rVV10 gives Hf3S2SeTe3 in Cm, monoclinic a conventional cell volume of 505.6 Å³ and a number of atoms in the cell of 18.